DFT results

DFT (LDA) run on InGaS₃ (space group Cm, #8) finished: unit cell volume (Z = 4) = 407.9 Å³
r2SCAN+rVV10 run on Ga2GeTe4 (space group Cm) finished: unit cell volume (14 atoms) = 429.9 Å³
vdW-DF-cx run on GeBi₂Sb₂I₂ (space group R3̄m, #166) finished: volume of the unit cell (hexagonal axes) = 701.6 Å³, number of atoms in the cell = 21, volume per atom = 33.41 Å³
r2SCAN+rVV10 run on GeSbTe₃ (space group R3̄, #148) finished: cell volume V (hexagonal axes, 30 atoms) = 981.3 Å³
MACE-MPA-0 (machine-learned potential) run on CoAlGe (space group P4/nmm, #129) finished: unit cell volume (6 atoms) = 85.25 Å³
PET-OMat-S (machine-learned potential) run on Hf₄PdIn (space group P2/m, #10) finished: conventional cell volume (6 atoms) = 125.9 Å³
DFT-PBEsol run on Zr₂GeN (space group P6₃/mmc, #194) finished: unit-cell volume (8 atoms) = 123.8 Å³
r2SCAN+rVV10 run on Sr₂SnGeTe₄ (space group P2/m, #10) finished: volume of the conventional unit cell = 267.0 Å³, number of formula units Z = 1, volume per atom = 33.38 Å³
DFT-PBEsol run on NiTi₂ (space group Fm3̄m, #225) finished: volume of the conventional unit cell (Z = 4) = 191.6 Å³
r2SCAN+D3(BJ) run on Nb4C3 (space group I4/mmm) finished: volume of the unit cell (Z = 2) = 175.1 Å³
DFT-r2SCAN run on Y₂Sc₅Ni₂ (space group Cmce, #64) finished: unit cell volume = 826.2 Å³, number of atoms in the cell = 36
DFT-r2SCAN run on C15 CaPt2 (space group Fd-3m) finished: cell volume V (Z = 8) = 448.1 Å³
r2SCAN+rVV10 run on K3AgTe2 (space group Ibam) finished: conventional cell volume (Z = 4) = 1002 Å³
DFT-HSE06 run on TaNbV₁₀ (space group C2/m, #12) finished: volume of the conventional unit cell = 333.4 Å³, number of formula units Z = 2, volume per atom = 13.89 Å³
DFT-r2SCAN run on Hf₄N₃ (space group I4/mmm, #139) finished: conventional cell volume (14 atoms) = 185.3 Å³
r2SCAN-L run on Ti₃Ru₂In₃ (space group P6̄2m, #189) finished: conventional cell volume = 142.2 Å³, number of formula units Z = 1
DFT-PBEsol run on CsKBr₂ (space group Fm3̄m, #225) finished: conventional cell volume = 557.7 Å³, number of atoms in the cell = 16
DFT (LDA) run on In₂AlAs₃ (space group P3m1, #156) finished: unit cell volume (Z = 1) = 153.3 Å³
DFT-PBE run on antimony (space group I4̄3d, #220) finished: volume of the unit cell = 337.9 Å³, number of atoms in the cell = 12
GFN1-xTB (tight binding) run on Si₇C (space group P4̄3m, #215) finished: conventional cell volume = 151.1 Å³, number of atoms in the cell = 8
DFT-r2SCAN run on Sc2NiPd (space group P4/mmm) finished: volume of the conventional unit cell (4 atoms) = 67.28 Å³, volume per atom = 16.82 Å³
r2SCAN+D3(BJ) run on AlGeS (space group R3̄m, #166) finished: cell volume V (hexagonal axes, 18 atoms) = 395.1 Å³
DFT-PBEsol run on LaIr3 (space group R-3m) finished: unit cell volume (hexagonal axes, Z = 9) = 652.5 Å³
DFT-HSE06 run on Pb₂HfTiO₆ (space group R3m, #160) finished: unit cell volume (hexagonal axes, 30 atoms) = 399.3 Å³